First-principles data

orthorhombic Mn2Fe4CoPd5 (space group Pmm2) by DFT-PBEsol (remark: not the ground state) → unit-cell volume 158.1 Å³, number of atoms in the cell 12, volume per atom 13.18 Å³
triclinic MgSn3Ge2Si2N8 (space group P1) by DFT-PBE → unit-cell volume 212.1 Å³, number of formula units Z 1
C12H14I2N2O8 (space group P-1) by r2SCAN+rVV10 → unit-cell volume 409.3 Å³, number of formula units Z 1
ScZr2Cu3 (space group Cmmm) by DFT-r2SCAN → unit-cell volume (24 atoms) 412.6 Å³
orthorhombic B2AsP (space group Pmc2_1) by PBEsol+D3(BJ) → unit-cell volume 98.21 Å³, number of atoms in the cell 8
hexagonal Co4GaBi (space group P-6m2) by DFT-PBE → unit-cell volume 82.17 Å³, number of formula units Z 1, volume per atom 13.69 Å³
monoclinic NaLiZnSe2 (space group Cm) by DFT-PBEsol → unit-cell volume (10 atoms) 205.6 Å³, volume per atom 20.56 Å³
orthorhombic SiN (space group Pnnm) by r2SCAN+D3(BJ) → unit-cell volume 98.83 Å³, number of formula units Z 4
Rh by GFN1-xTB (tight binding) → unit-cell volume (4 atoms) 57.00 Å³
tetragonal Co4Mn4Al3SiP4N16 (space group P-4) by DFT-r2SCAN → unit-cell volume 331.2 Å³, number of formula units Z 1
rhombohedral HgZnSe2 (space group R3m) by DFT-PBE → unit-cell volume (hexagonal axes) 324.8 Å³, number of formula units Z 3
tetragonal SrAg3Au (space group I4mm) by DFT-r2SCAN → unit-cell volume (Z = 2) 228.7 Å³
cubic NbPt2 (space group Fd-3m) by DFT-PBEsol → unit-cell volume 389.9 Å³, number of formula units Z 8
Ti2Ge (space group P-62m) by DFT-PBEsol → unit-cell volume 142.8 Å³, number of atoms in the cell 9, volume per atom 15.87 Å³
triclinic Al2SnSiSe6 (space group P1) by r2SCAN+rVV10 → unit-cell volume 267.7 Å³, number of atoms in the cell 10
tetragonal CaIrGa6 (space group P4/mmm) by DFT-r2SCAN → unit-cell volume 149.4 Å³, number of atoms in the cell 8
trigonal HfNb2CN2 (space group P3m1) by DFT-r2SCAN → unit-cell volume (Z = 1) 67.44 Å³, volume per atom 11.24 Å³
hexagonal Th2AgSi3 (space group P-6m2) by DFT-PBEsol → unit-cell volume (Z = 1) 124.4 Å³
PtIn2GeO6 (space group R3) by DFT-PBEsol → unit-cell volume (hexagonal axes, 30 atoms) 356.6 Å³
cubic Fr2RbAlCl6 (space group Fm-3m) by r2SCAN+rVV10 → unit-cell volume (40 atoms) 1252 Å³
hexagonal FeGe by optB88-vdW → unit-cell volume (Z = 3) 87.36 Å³
triclinic C20H18O (space group P-1) by r2SCAN+rVV10 → unit-cell volume (Z = 2) 673.1 Å³, volume per atom 8.630 Å³
hexagonal CsGdO2 (space group P6_3/mmc) by DFT-r2SCAN → unit-cell volume 152.7 Å³, number of formula units Z 2
elpasolite Cs2KScCl6 by DFT-r2SCAN → unit-cell volume (40 atoms) 1300 Å³
Bi4O7 (space group P-1) by r2SCANh → unit-cell volume 341.4 Å³, number of atoms in the cell 22
rhombohedral ScTiC2 (space group R-3m) by DFT-PBEsol → unit-cell volume (hexagonal axes) 132.4 Å³, number of atoms in the cell 12
orthorhombic MgMnGe (space group Pnma) by DFT-r2SCAN → unit-cell volume 209.9 Å³, number of formula units Z 4
hexagonal Ti4InGeC2 (space group P-6m2) by DFT-r2SCAN → unit-cell volume (8 atoms) 113.2 Å³, volume per atom 14.15 Å³
monoclinic Pd5Ge2Si3 (space group C2/m) by DFT-PBEsol → unit-cell volume 308.5 Å³, number of formula units Z 2, volume per atom 15.42 Å³
orthorhombic NaIn(TeO3)2 (space group Pbca) by revPBE → unit-cell volume (Z = 8) 1318 Å³
monoclinic Pt3CTe (space group P2/m) by r2SCAN+rVV10 → unit-cell volume 1075 Å³, number of atoms in the cell 60
LiAg2Ge (space group Fm-3m) by DFT-r2SCAN → unit-cell volume (Z = 4) 257.4 Å³, volume per atom 16.09 Å³